Calculated properties

Zr2TiNi4Si4 (Imm2) / GGA-PBEsol / cell volume: 297.2 Å³ / number of formula units Z: 2
C1 N1 Nb1 Ti1 (Pmm2) / GGA-PBE / conventional cell volume: 43.80 Å³ / number of atoms in the cell: 4
F6 Mo1 Rb2 (I4/mmm) / GGA-PBE / unit cell volume: 356.9 Å³ / number of atoms in the cell: 18
N1 Sc2 (P6₃mc) / PET-OMat-S (machine-learned potential) / cell volume V (Z = 2): 97.31 Å³
Ac2 Br2 Si1 (P3̄m1) / r2SCAN+D3(BJ)-ATM / conventional cell volume (Z = 1): 182.9 Å³
C5 Ta3 W2 (Immm) / GGA-PBEsol / unit-cell volume: 213.0 Å³ / number of formula units Z: 2
Al1 Co1 Hf1 (P6̄2m) / r²SCAN / cell volume V: 136.5 Å³ / number of formula units Z: 3 / volume per atom: 15.16 Å³
Ge1 Si1 W1 (Fdd2) / PET-OMat-S (machine-learned potential) / volume of the conventional unit cell: 348.9 Å³ / number of formula units Z: 8
Nd1 O3 V1 (P2₁/m) / r2SCAN+U / unit cell volume: 238.0 Å³ / number of formula units Z: 4
Al4TeSeS2 (R3m) / vdW-DF3-opt2 / conventional cell volume (hexagonal axes, 24 atoms): 594.9 Å³
Bi4Se2S (C2/m) / GFN1-xTB (tight binding) / volume of the conventional unit cell (Z = 2): 371.5 Å³
Al2 Ga3 In1 N6 (P3m1) / OFR2 / volume of the conventional unit cell: 140.9 Å³ / number of formula units Z: 1 / volume per atom: 11.74 Å³
Bi1 In2 Se4 (Imma) / GGA-PBEsol / unit-cell volume (28 atoms): 814.9 Å³
Cs2InScBrCl5 (I4mm) / GGA-PBE / conventional cell volume: 711.7 Å³ / number of atoms in the cell: 20
B4 Hf5 Nb1 (P4/m) / r²SCAN / unit-cell volume (Z = 1): 142.3 Å³
Ba2 Cu1 I1 O2 (Pmmn) / r²SCAN / unit cell volume: 359.4 Å³ / number of formula units Z: 2
In2 N5 Sc3 (C2/m) / PET-MAD-S 1.6 (machine-learned potential) / conventional cell volume: 235.6 Å³ / number of formula units Z: 2
Ga1 P1 V1 (P6̄2m) / MACE-MPA-0 (machine-learned potential) / unit cell volume: 128.0 Å³ / number of atoms in the cell: 9 / volume per atom: 14.23 Å³
Co1 Mn3 Ni4 (I4/mmm) / GGA-PBEsol / cell volume V: 168.7 Å³ / number of atoms in the cell: 16
Ge4 Se3 Te1 (R3m) / r2SCAN+rVV10 / volume of the conventional unit cell (hexagonal axes): 586.6 Å³ / number of atoms in the cell: 24
Ag1 Cu4 Pd1 (F4̄3m) / DFT-LDA / conventional cell volume (Z = 4): 298.5 Å³
Mg1 P4 (P2₁/c) / HSEsol / unit cell volume: 192.0 Å³ / number of formula units Z: 2
Ga2 S1 Se1 (R3m) / PET-OMAD-S+D3(BJ) (machine-learned potential) / cell volume (hexagonal axes, 12 atoms): 257.4 Å³
Ba1 Ga2 Lu1 Pd2 (P3̄m1) / r²SCAN / unit cell volume (Z = 1): 137.6 Å³
O2 Zr1 (Pca2₁) / PET-OMAD-S (machine-learned potential) / volume of the conventional unit cell (Z = 4): 134.5 Å³
Cd1 Cu1 K1 S2 (Cmme) / GGA-PBEsol / volume of the conventional unit cell (20 atoms): 472.5 Å³ / volume per atom: 23.63 Å³
Sb1 Sc2 Te1 (P4/mmm) / GGA-PBEsol / volume of the conventional unit cell (4 atoms): 97.58 Å³
Ti2TaMoSi4 (Pmm2) / GGA-PBEsol / unit cell volume (8 atoms): 118.0 Å³
Ga1 Mn13 Pd7 (I4mm) / r²SCAN / unit cell volume: 618.7 Å³ / number of formula units Z: 2
Al1 As2 In2 Sb1 (Cm) / r²SCAN / volume of the conventional unit cell (12 atoms): 341.8 Å³
BaC2O5 (Pc) / HSE / unit cell volume (16 atoms): 232.2 Å³ / volume per atom: 14.51 Å³
Ta5 V3 (P4/mmm) / r²SCAN / unit-cell volume (Z = 1): 130.4 Å³